Simulation summary

strontium calcium tin telluride SrCaSn2Te4 (P2/m)
functional: r²SCAN
conventional cell volume (8 atoms): 274.2 Å³

Pd-Zn compound PdZn5 (Amm2)
functional: PBEsol
cell volume: 164.7 Å³
number of formula units Z: 2
volume per atom: 13.72 Å³